Calculated properties

Formula; Symmetry; System; Functional; Remark; Defect formation energy at mid-gap [eV]
Sr₄BiI₅ (strontium bismuth iodide); C2/m; Te incorporated on the I sublattice, 4i site at (0.33, 0, 0.15), under the growth conditions most favorable for the defect; r2SCAN+rVV10 with HSE06 band edges; further charges may be stable; 0.59